DFT results

O6 Pt1 Sr1 W1 in P312 was studied in GGA-PBEsol, where its lowest q = 0 optical phonon frequency ν_opt (minus sign if imaginary) equals 98.41 cm⁻¹, its average high-frequency dielectric constant equals 5.261 and its static refractive index n(0) averaged over directions equals 2.294.
Ga1 H2 O6 P2 Rb1 in P63mc was studied in r²SCAN, where its average electron effective mass equals 0.58 m_e.
Co4 Mg1 Y1 in F-43m was studied in r²SCAN, where its yttrium electric field gradient (V_zz) equals 0.00 ×10²¹ V/m², its magnesium electric field gradient (V_zz) equals 0.00 ×10²¹ V/m², its cobalt electric field gradient (V_zz) equals -2.21 ×10²¹ V/m², its Co-site field-gradient asymmetry parameter equals 0.00, its abs(C_Q) for Co equals 22.5 MHz and its highest NQR transition frequency for Co equals 4.82 MHz.
Cs3 F8 Mg1 Rb3 in R-3m was studied in r²SCAN, where its volume per atom equals 23.8 Å³ per atom.
Cl6 Mn1 Rb2 Sn1 in Fm-3m was studied in r²SCAN+U+rVV10, where its DOS effective mass m_d* of the conduction band equals 1.3 m_e, its CB effective density of states at 300 K equals 3.7e+19 cm^-3, its ΔE to next CB (same spin) equals 0.36 eV, its effective mass of holes equals 1.1 m_e, its valence-band density-of-states effective mass equals 2.1 m_e and its effective density of states for holes at T = 300 K equals 7.9e+19 cm^-3.
Within r²SCAN+rVV10, the (10-14) surface of MnNb3Se8 in R3m (remark: may be polar) is found to have a surface energy σ of 0.54 J m-2.
Within r²SCAN, Nb3 Sn2 V4 in P-3m1 is found to have a heat of formation of -0.08 eV/atom.
Within r²SCAN with spin–orbit coupling, Ni1 S4 Ta1 V1 in Imma is found to have a μ₀M_spin of 0.16 T.
Within HSE06+D3(BJ), ordered InTe0.25Se0.5S0.25 in Pm is found to have a calculated largest energy gap near the Fermi level of 1.019 eV and a calculated HOMO-LUMO gap of 1.019 eV.
Within r²SCAN, Hf3Pt on amorphous ZrO2 (remark: a learned potential made the glass; this method failed a lab check: effective work function on HfO₂) is found to have an effective work function of 3.67 eV.
Within r²SCAN, the ordered Mg0.8Zn0.2O(201) surface in C2/m (top layer half a plane of Zn, then O) is found to have a calculated surface gap of 2.74 eV.
In the lab, ZnF2 (P42/mnm) shows a shear modulus of 39.4 GPa, a Poisson's ratio of 0.334 (rutile, 296 K, Hill average from single-crystal elastic constants, ultrasonic pulse), a density of 4.95 g/cm³ (298 K) and a bulk modulus of 109.57 GPa (rutile, 298 K, isothermal, Hill average of single-crystal constants, ultrasonic pulse). Within r²SCAN, tetragonal zinc difluoride is found to have a shear modulus of 37.5 GPa, an E of 102 GPa, a Poisson's ratio σ of 0.36, a volumetric mass density of 4.96 g cm⁻³, a bulk modulus (K) of 115 GPa and an A_U of 2.0.
Cr4 La1 O12 Y3 in Pm was studied in r²SCAN+U, where its mean net atomic charge of La from Bader analysis equals 2.13 e, its mean net atomic charge of Y from Bader analysis equals 2.24 e, its mean net atomic charge of Cr from Bader analysis equals 1.85 e and its mean net atomic charge of O from Bader analysis equals -1.35 e.
Sr2Ru3O10(100) on a tetragonal GeO2(110) substrate was studied in r²SCAN+rVV10, where its shortest interatomic distance across the interface equals 2.60 Å and its potential step due to the interface dipole equals -1.55 eV.
Li3 Mn1 S6 Ti2 in C2/m was studied in r²SCAN, where its energy above hull (E_hull) equals 9 meV atom⁻¹, its E_coh equals 4.42 eV/atom and its volumetric mass density equals 3.03 g cm⁻³.
Within rev-vdW-DF2, Pt1 Se6 Sn2 in P-31m (+0.75% biaxial strain in the (0001) plane) (remark: without LO-TO splitting) is found to have a highest optical phonon frequency at Γ of 224 cm⁻¹.